Simulation summary

PBE+U gives CsK2NiF6 (P-1) a unit cell volume of 205.9 Å³ and a number of atoms in the cell of 10. r2SCAN gives monoclinic Pd4Cu5Au11 (C2/m) a unit-cell volume of 624.8 Å³ and a number of atoms in the cell of 40. MACE-MPA-0 (machine-learned potential) predicts that Zr2Ti3N5 (R-3m) has a cell volume V (hexagonal axes) of 318.7 Å³, a number of atoms in the cell of 30 and a volume per atom of 10.62 Å³. PBE gives SnSSe (R3m) a unit cell volume (hexagonal axes, 36 atoms) of 946.8 Å³. PBE predicts that tetragonal RbHfNF2 (I4/mmm) has a conventional cell volume (Z = 8) of 655.2 Å³. r2SCAN predicts that orthorhombic Ra2ScNbO6 (Amm2) has a unit cell volume of 295.8 Å³ and a number of atoms in the cell of 20. r2SCAN gives Li2Pb2S3 (C2/m) a conventional cell volume of 322.7 Å³ and a number of atoms in the cell of 14. r²SCAN+D3(BJ) gives triclinic C3H3N3S3 (P-1) a volume of the unit cell (Z = 4) of 642.5 Å³. PBEsol predicts that tetragonal K2NbO3F (I4mm) has a cell volume V of 212.6 Å³ and a number of atoms in the cell of 14. MS-B86bl predicts that rhombohedral ordered InAs0.75Sb0.25 (R3m) has a volume of the conventional unit cell (hexagonal axes, 24 atoms) of 736.4 Å³. PET-OMat-S (machine-learned potential) predicts that orthorhombic ordered TiSi0.75Ge0.25 (Pmmm) has a unit cell volume (16 atoms) of 240.8 Å³. r2SCAN predicts that tetragonal Sr8Pd5Pt (I-4) has a cell volume (Z = 2) of 815.6 Å³.